First-principles data

NdMoO4Br [P-1], H interstitial, at the chemical potential limit most favorable to the defect by r²SCAN with HSE06 band edges → formation energy with the Fermi level at midgap 0.89 eV
zincblende indium arsenide [F-43m], Cr interstitial, at the chemical potential limit most favorable to the defect by r²SCAN+rVV10 with HSE06 band edges (remark: further charges may be stable) → formation energy with the Fermi level at midgap 1.04 eV
SrCa2BiN [P4/mmm], O-on-Bi substitution, at the chemical potential limit most favorable to the defect by r²SCAN+rVV10 with HSE06 band edges → formation energy with the Fermi level at midgap 2.16 eV
Cu2Ga2TeS3 [C2], S vacancy, site 4c at 0.25 0.28 0.75, in the growth that favours it most by r²SCAN with HSE06 band edges (remark: further charges may be stable) → formation energy with the Fermi level at midgap 1.54 eV
Sb4Se3S3 [Pmc2_1], antisite S on the Sb sublattice, Wyckoff position 2b at (0.5, 0.21, 0.62), most favourable chemical potential limit for the defect by r²SCAN+rVV10 with HSE06 band edges (remark: further charges may be stable) → formation energy with the Fermi level at midgap 1.19 eV
X2 phase yttrium orthosilicate, H interstitial, at the chemical potential limit most favorable to the defect by r²SCAN with HSE06 band edges → formation energy with the Fermi level at midgap 1.02 eV
Rb2Na3ReO6 [C2/m], interstitial H, in the growth that favours it most by r²SCAN with HSE06 band edges (remark: further charges may be stable) → formation energy with the Fermi level at midgap -0.31 eV
Mg3TeO6 [R-3], interstitial Mg, in the growth that favours it most by r²SCAN with HSE06 band edges (remark: further charges may be stable) → formation energy with the Fermi level at midgap 2.40 eV